Q: What does r2SCAN with HSE06's shift give for amorphous In<sub>23.2</sub>Al<sub>14.2</sub>Zn<sub>3.3</sub>O<sub>59.3</sub> (remark: a learned potential made the glass)?
A: The index of refraction at 633 nm is 1.964.

Task: estimate the r2SCAN with HSE06's shift result for amorphous Ga63Al22Zn15 oxide (remark: a learned potential made the glass).
Answer: index of refraction at 633 nm 1.841

Q: What does r2SCAN with HSE06's shift give for amorphous Si64H36 at 1.839 g/cm³ (remark: a learned potential made the glass; this method failed a lab check: refractive index)?
A: The index of refraction at 633 nm is 3.157.

Q: What does r2SCAN with HSE06's shift give for amorphous In<sub>33.5</sub>Sn<sub>5.4</sub>O<sub>61.1</sub> (remark: a learned potential made the glass)?
A: The index of refraction at 633 nm is 2.163.

Task: estimate the r2SCAN with HSE06's shift result for amorphous SiN:H (60 at.% Si, 21 at.% N and 19 at.% H, 2.172 g/cm3) (remark: a learned potential made the glass; this method failed a lab check: refractive index).
Answer: index of refraction at 633 nm 3.239

Task: estimate the r2SCAN with HSE06's shift result for amorphous In50Ga28Zr22 oxide (remark: a learned potential made the glass).
Answer: index of refraction at 633 nm 2.069

Q: What does r2SCAN with HSE06's shift give for amorphous SiC:H (55 at.% Si, 35 at.% C and 10 at.% H, 2.130 g/cm3) (remark: a learned potential made the glass; this method failed a lab check: refractive index)?
A: The index of refraction at 633 nm is 2.859.

Task: estimate the r2SCAN with HSE06's shift result for amorphous In<sub>29.1</sub>Zn<sub>13.7</sub>O<sub>57.3</sub> (remark: a learned potential made the glass).
Answer: index of refraction at 633 nm 2.158

Q: What does r2SCAN with HSE06's shift give for amorphous In60Al22Sn18 oxide (remark: a learned potential made the glass)?
A: The index of refraction at 633 nm is 2.037.

Q: What does r2SCAN with HSE06's shift give for amorphous SiN<sub>0.818</sub> (2.652 g/cm3) (remark: a learned potential made the glass; this method failed a lab check: refractive index)?
A: The index of refraction at 633 nm is 2.842.

Task: estimate the r2SCAN with HSE06's shift result for amorphous Zn<sub>35.9</sub>Mg<sub>9.8</sub>In<sub>3.4</sub>O<sub>50.9</sub> (remark: a learned potential made the glass).
Answer: index of refraction at 633 nm 1.997

Q: What does r2SCAN with HSE06's shift give for amorphous Ga<sub>19.6</sub>Al<sub>11.6</sub>In<sub>8.8</sub>O<sub>60</sub> (remark: a learned potential made the glass)?
A: The index of refraction at 633 nm is 1.881.

Task: estimate the r2SCAN with HSE06's shift result for amorphous In<sub>30.3</sub>Ga<sub>4.4</sub>Si<sub>2.8</sub>Zn<sub>2.4</sub>O<sub>60.1</sub> (remark: a learned potential made the glass).
Answer: index of refraction at 633 nm 2.050